First-principles data

Compound	Symmetry	Theory	Remark	Result
Mg3NP	Pm-3m	LDA	-	unit cell volume (5 atoms) 69.40 Å³
antifluorite Ir<sub>2</sub>P	-	r2SCAN	-	volume of the unit cell (12 atoms) 171.2 Å³; volume per atom 14.27 Å³
Cd2SeS	Cm	PET-OMAD-S (machine-learned potential)	-	unit-cell volume 211.1 Å³; number of atoms in the cell 8; volume per atom 26.39 Å³
K29 Li3 Si32	No. 148	r2SCAN+rVV10	-	volume of the conventional unit cell (hexagonal axes, 192 atoms) 5848 Å³
Rb1 Sb1	No. 19	revPBE+D3	-	unit cell volume (Z = 8) 666.4 Å³; volume per atom 41.65 Å³
Co5 Mn3	No. 25	MACE-MPA-0 (machine-learned potential)	-	unit cell volume 85.76 Å³; number of formula units Z 1
La1 Na1 O6 Sn2	No. 146	WC	-	unit cell volume (hexagonal axes) 396.5 Å³; number of atoms in the cell 30
B4 Mg1 Sc1	No. 71	LDA	-	conventional cell volume 112.9 Å³; number of formula units Z 2; volume per atom 9.409 Å³
ordered TiSb<sub>0.5</sub>P<sub>0.5</sub>	No. 194	PBEsol	-	unit-cell volume 139.7 Å³; number of atoms in the cell 8; volume per atom 17.46 Å³
C<sub>22</sub>H<sub>24</sub>O<sub>6</sub>S<sub>2</sub>	No. 2	r2SCAN+rVV10	-	cell volume V 484.4 Å³; number of formula units Z 1
Ca1 Pt4 Si2	No. 136	r2SCAN	-	conventional cell volume (14 atoms) 229.3 Å³; volume per atom 16.38 Å³
SnSiO4	Cmmm	r2SCAN	-	conventional cell volume 118.2 Å³; number of formula units Z 2
Hf1 N6 Nb2 V3	No. 156	SevenNet-0 (machine-learned potential)	-	conventional cell volume 118.3 Å³; number of formula units Z 1; volume per atom 9.856 Å³
ordered PdTe<sub>0.5</sub>Se<sub>0.5</sub>S	No. 4	PET-MAD-S 1.6 (machine-learned potential)	doubtful: it relaxed to a cell whose proportions differ from the given one's by over 8%	unit cell volume 289.9 Å³; number of atoms in the cell 12
KI	Fm-3m	PBEsol	-	unit cell volume (8 atoms) 343.8 Å³
Al1 Au1 S1 Se1	No. 6	rVV10	-	unit cell volume 192.1 Å³; number of formula units Z 2; volume per atom 24.01 Å³
C2 Co3 Fe1 Mn2 Sc2	No. 69	PBEsol	-	cell volume V (Z = 4) 438.6 Å³
Ca1 O6 Pb1 Ti2	No. 25	PBE	-	unit-cell volume (10 atoms) 135.8 Å³
TiTaB4	Pmma	r2SCAN	-	cell volume V (12 atoms) 105.7 Å³
antifluorite K<sub>2</sub>O	No. 225	LAK	-	volume of the conventional unit cell (12 atoms) 258.8 Å³
TiCo2Pt	P4/mmm	mBEEF	doubtful	conventional cell volume (Z = 1) 51.34 Å³; volume per atom 12.83 Å³
ScNb4Cu	P4/mmm	PET-MAD-S 1.6 (machine-learned potential)	-	volume of the unit cell (6 atoms) 106.5 Å³
O2 V1	No. 87	PET-OMat-S (machine-learned potential)	doubtful: it relaxed to a cell whose proportions differ from the given one's by over 8%	conventional cell volume (Z = 8) 303.6 Å³; volume per atom 12.65 Å³
2H-WS2	P63/mmc	rVV10	-	unit-cell volume (6 atoms) 111.6 Å³